{"formula": "Ca2TiSnSi2O10", "sg": "P-1", "case": "Sb on Sn's site, in the growth that favours it most", "xc": "r2SCAN with HSE06 band edges", "formation energy E_f of the defect with charge +1 for a Fermi level at the top of the valence band [eV]": -3.39, "formation energy E_f of the defect with charge -1 for a Fermi level at the top of the valence band [eV]": 5.44}
{"formula": "CdSnAsP", "sg": "I212121, no. 24", "case": "V_P center, at the allowed chemical potentials that minimize its formation energy", "xc": "r2SCAN+rVV10 with HSE06 band edges", "formation energy E_f of the defect with charge 0 for a Fermi level at the top of the valence band [eV]": 1.52, "formation energy E_f of the defect with charge -1 for a Fermi level at the top of the valence band [eV]": 1.88}
{"formula": "KAgO", "sg": "I4/mmm, no. 139", "case": "O_i center, at the allowed chemical potentials that minimize its formation energy", "xc": "r2SCAN with HSE06 band edges", "formation energy E_f of the defect with charge 0 for a Fermi level at the top of the valence band [eV]": 1.98, "formation energy E_f of the defect with charge -1 for a Fermi level at the top of the valence band [eV]": 3.15, "formation energy E_f of the defect with charge -2 for a Fermi level at the top of the valence band [eV]": 6.14}
{"formula": "Ag2GeTe2S", "sg": "Cmc21, no. 36", "case": "S_Ge center, at the allowed chemical potentials that minimize its formation energy", "xc": "r2SCAN+rVV10 with HSE06 band edges", "remark": "further charges may be stable", "formation energy E_f of the defect with charge 0 for a Fermi level at the top of the valence band [eV]": 1.97, "formation energy E_f of the defect with charge -1 for a Fermi level at the top of the valence band [eV]": 2.03, "formation energy E_f of the defect with charge -2 for a Fermi level at the top of the valence band [eV]": 2.58}
{"formula": "Pb2ZrTiO6", "sg": "R3m, no. 160", "case": "V_Pb center, 3a site, fractional coordinates 0, 0, 0, growth limit where the defect forms most readily", "xc": "r2SCAN with HSE06 band edges", "remark": "further charges may be stable", "formation energy E_f of the defect with charge +2 for a Fermi level at the top of the valence band [eV]": 2.29, "formation energy E_f of the defect with charge 0 for a Fermi level at the top of the valence band [eV]": 3.58, "formation energy E_f of the defect with charge -2 for a Fermi level at the top of the valence band [eV]": 4.05}
{"formula": "wurtz-stannite Cu2MgSiSe4", "case": "Cr_Mg center, at the allowed chemical potentials that minimize its formation energy", "xc": "r2SCAN with HSE06 band edges", "remark": "further charges may be stable", "formation energy E_f of the defect with charge 0 for a Fermi level at the top of the valence band [eV]": 0.92, "formation energy E_f of the defect with charge -1 for a Fermi level at the top of the valence band [eV]": 2.29}
{"formula": "MgZn3O4", "sg": "Cm, no. 8", "case": "F_O center, 2a site, fractional coordinates 0.56, 0, 0.22, growth limit where the defect forms most readily", "xc": "r2SCAN with HSE06 band edges", "formation energy E_f of the defect with charge +1 for a Fermi level at the top of the valence band [eV]": -1.76, "formation energy E_f of the defect with charge 0 for a Fermi level at the top of the valence band [eV]": 1.26}
{"formula": "CuPdSbS3", "sg": "P212121, no. 19", "case": "H_i center, at the allowed chemical potentials that minimize its formation energy", "xc": "r2SCAN with HSE06 band edges", "formation energy E_f of the defect with charge +1 for a Fermi level at the top of the valence band [eV]": 0.64, "formation energy E_f of the defect with charge 0 for a Fermi level at the top of the valence band [eV]": 1.82, "formation energy E_f of the defect with charge -1 for a Fermi level at the top of the valence band [eV]": 2.63}